Calculated properties

- ScZn2Ge [P4/mmm, tetragonal]: DFT-LDA volume of the conventional unit cell (4 atoms) 61.24 Å³
- AcAgSeO6 [P312, trigonal]: LAK volume of the conventional unit cell (Z = 1) 129.8 Å³, volume per atom 14.42 Å³
- Sr2PdIn3 [P3m1]: r²SCAN volume of the conventional unit cell (Z = 1) 173.9 Å³
- SrZnGe [P63/mmc, hexagonal]: r²SCAN volume of the conventional unit cell (12 atoms) 294.8 Å³
- Cs2HfBr4F2 [I4/mmm, tetragonal]: r2SCAN+rVV10 volume of the conventional unit cell 580.9 Å³, number of atoms in the cell 18
- K3TaSnAs4 [P21, monoclinic]: r²SCAN volume of the conventional unit cell (18 atoms) 600.1 Å³
- CrN [P-6m2]: GGA-PBE volume of the conventional unit cell (2 atoms) 16.16 Å³
- LiNaBi2S4 [P2/m, monoclinic]: PET-MAD-S 1.6 (machine-learned potential) volume of the conventional unit cell 182.5 Å³, number of formula units Z 1